B2CaRh2 (space group #70) / r2SCAN+SOC (remark: The undoped crystal's own electrons and holes change the coefficient by 10 μV/K or more up to 10²¹ per cm³ at 300 K, up to 10²¹ at 600 K and up to 10²¹ at 900 K, and the second set's often at heavier doping and lower temperature too. Those values hang on the overlap, and on giving electrons and holes the same relaxation time. r2SCAN can close a real gap. HSE06 gives these bands no gap) / relaxation-time-normalized electrical conductivity of the undoped crystal parallel to the c axis at 300 K: 65 ×10¹⁸ per Ω m s / relaxation-time-normalized electrical conductivity of the undoped crystal parallel to the c axis at 600 K: 73 ×10¹⁸ per Ω m s / relaxation-time-normalized electrical conductivity of the undoped crystal parallel to the c axis at 900 K: 85 ×10¹⁸ per Ω m s
a-Si0.81Mg0.19OxNy (N/(N+O) = 0.69) / r2SCAN+rVV10 (remark: a learned potential made the glass) / average Born effective charge of Mg: 2.10 e / average Born effective charge of N: -2.33 e / average Born effective charge of O: -1.98 e / average Born effective charge of Si: 3.19 e
GdNbO4 (space group I41/a) / DFT (r2SCAN) (remark: without LO-TO splitting) / ω_max(Γ): 803 cm-1
C10H9AuBrNS (space group #2) / DFT (r2SCAN) / r2SCAN band gap without spin-orbit coupling: 3.18 eV